DFT results

DFT-HSE06 gives orthorhombic NaTi₂N₃ (Cmcm) a calculated E_gap of 0.82 eV.
DFT-PBEsol gives La3Tl3S3TeSe2 (Cm) a cell volume per atom of 30.3 Å³/atom.